First-principles data

D019 Mn₃Ge ((11-20) biaxial strain, ε = +2.4%) was studied in PET-OMat-S (machine-learned potential), where its energy relative to the unstrained cell equals 2.938 meV/atom and its mean in-plane stress, positive in tension equals 2.104 GPa.
Within r2SCAN+rVV10, K₂CaZrSe₄ (P2/m) is found to have a field gradient Vzz (Ca) of 0.91 ×10²¹ V/m², a field gradient's asymmetry (Ca) of 0.57, a quadrupole coupling size (Ca) of 0.900 MHz, a highest NQR line (Ca) of 0.186 MHz, a field gradient Vzz (Zr) of -6.49 ×10²¹ V/m² and a field gradient's asymmetry (Zr) of 0.20.
Within r2SCAN, SrGe₂F₁₁ (Ima2) is found to have a net moment of 0.0 μB/atom.
Within r2SCAN, TiW (I4/mmm) is found to have a mean Bader charge (Ti) of 1.04 e and a mean Bader charge (W) of -1.04 e.
RaGdAgTe₃ (Cmcm) was studied in r2SCAN+rVV10, where its distance to the next valence band of its spin equals 0.01 eV.
Ru₂Ni₂Co (Immm) was studied in PBEsol, where its lowest optical phonon at the zone centre (negative if imaginary) equals 121.9 cm⁻¹.
CsPtS2 (Cmcm) was studied in r2SCAN+rVV10 shifted to the HSE06 gap, where its calculated onset above band gap equals 0.03 eV, its onset of direct absorption at 10 per μm equals 0.82 eV and its efficiency of an ideal solar cell 0.5 μm thick by direct absorption equals 24.7 %.
Within r2SCAN+rVV10, Sn₆AsTe₃Se₂ (C2/m) is found to have a volume of 28 Å³/atom.
Within r2SCAN, CeOs4B4 (P42/n) is found to have a bulk modulus of 272 GPa.
Within MACE-MPA-0 (machine-learned potential), La₃C₂ (P-3m1) is found to have a volume of 26 Å³/atom.
Y₂AuZn (P4/mmm) was studied in r2SCAN, where its elastic constant (C11) equals 124 GPa, its elastic constant (C12) equals 62.3 GPa, its elastic constant (C13) equals 51.2 GPa, its elastic constant (C33) equals 125 GPa, its elastic constant (C44) equals 43.3 GPa and its elastic constant (C66) equals 46.4 GPa.
Within r2SCAN, Sc4ZrAl2 (R-3m) is found to have a resistivity times mean free path along worst axis of 35.8 ×10⁻¹⁶ Ω m².
Ca₂ZnAsP (P2₁/m) was studied in r2SCAN, where its calculated least direct gap equals 0.79 eV.
Within r2SCAN, ordered Cr₂Ga₀.₅Al₀.₅ (Cmmm) is found to have a states at the Fermi level of 0.18 per eV per atom.
Within r2SCAN, SrMgO₂ (Pnma) is found to have a volume of 14 Å³/atom.
Within r2SCAN+rVV10, zinc blende Ge₀.₅Si₀.₅ (F-43m) is found to have an energy of formation of 0.0 eV/atom.